First-principles data

Zr2CBi2 [P-3m1] by r²SCAN+rVV10 -> solar absorptance αs (flat surface) 42 %, quasi-static Q_LSPR (−ε1/ε2) at 633 nm 0.11, R(633 nm) 57 %
PtIrP [#216] by r²SCAN -> solar absorptance αs (flat surface) 43 %, quasi-static Q_LSPR (−ε1/ε2) at 450 nm 0.30, R(450 nm) 54 %, absolute reflectance anisotropy between polarizations at 450 nm 0 points
Au2Nb3 [#139] by r²SCAN -> solar absorptance αs (flat surface) 42 %, quasi-static Q_LSPR (−ε1/ε2) at 633 nm 0.00, R(633 nm) 54 %, T_vis (10 nm film) 15 %
Mg2PtSb [F-43m] by r²SCAN -> solar absorptance αs (flat surface) 39 %, quasi-static Q_LSPR (−ε1/ε2) at 633 nm 0.32, R(633 nm) 64 %, light transmittance τv of a layer of thickness 10 nm under daylight illumination 20 %